DFT results

| formula | symmetry | case | theory | result |
|---|---|---|---|---|
| Ag1 Sc1 Se2 | P-3m1 | carriers: holes | PBEsol, with HSE06's band energies | hole mobility along the highest-mobility axis (full matrix elements) 180 cm2/V·s; in-plane hole mobility (ab plane of a tetragonal, trigonal or hexagonal crystal) 180 cm2/V·s; hole mobility μh along the tetragonal, trigonal or hexagonal c axis 100 cm2/V·s; weighted hole mobility μ(m*_DOS/me)^(3/2) 29 cm2/V·s; momentum scattering time of holes 29 fs; abs(S) at nh = 10¹⁸ cm⁻³ (same model) 320 uV/K |
| C9H4Br3N | P2_1/c | - | r²SCAN+rVV10 | effective mass of electrons 9.00 mₑ |
| RbAlSe2 | R-3m | - | SCAN | volume per atom 25.0 Å^3/atom |
| BaPdS2(010) [Cmcm] on top of Ca3SiO(110) [Pnma] | - | - | r²SCAN+rVV10 | ideal work of separation 1.00 J/m²; shortest interfacial contact distance 2.70 Å; interface dipole barrier 0.19 eV |
| Co7 Zr1 | Fm-3m | at the lattice parameters of ZrIr7 | PBEsol+DMFT | max. long-lived d moment (PM state) 1.625 μB; max. instantaneous d moment 1.913 μB |
| Be1 Cd1 S2 | Pna2_1 | - | r²SCAN | static dielectric constant ε0 8.8 |
| Co11 Ga3 La6 | I-42m | - | r²SCAN+rVV10 | maximum on-site magnetic moment 1.86 μB; spontaneous magnetization 0.51 T; abs((N_↑ − N_↓)/(N_↑ + N_↓)) at EF 28 %; E(lowest non-FM order) − E(FM) 7 meV per magnetic atom |
| Hf8 Mn1 Pd3 | P4/mmm | - | r²SCAN | mean Hf Bader volume 17.8 Å3; mean Mn Bader volume 20.2 Å3; mean Pd Bader volume 22.2 Å3 |